Calculated properties

| compound | space group | case | functional | remark | result |
|---|---|---|---|---|---|
| tungsten(IV) oxide | P63/mmc, no. 194 | 2D form, 2L | PBE0@PBE | - | surface electron affinity 4.3 eV |
| HfNbNO3 | P21, no. 4 | (100) face, 5.0 Å slab | DFT (r2SCAN) | - | surface electron affinity 4.5 eV |
| Y2Te2Se | - | 2D form | revPBE+D3(BJ)-ATM | - | electron affinity 4.8 eV |
| hexagonal Na3P | P63/mmc | (0001) surface, 13.2 Å film | DFT (LDA) | - | surface electron affinity 1.8 eV |
| In2Ga4SeS5 | Cm, no. 8 | 2D form, 1L | PBE+D3(BJ) | doubtful | surface electron affinity 4.2 eV |
| Hf2SnS3Se3 | - | sheet | DFT-PBEsol | - | electron affinity 5.5 eV |
| In6TeS2Se3 | - | 2D form | HSE06@PBE | doubtful | electron affinity 4.2 eV |
| WMo3SSe7 | - | 2D form, in-plane strain: +1%, biaxial | DFT (r2SCAN) | doubtful | electron affinity 4.2 eV |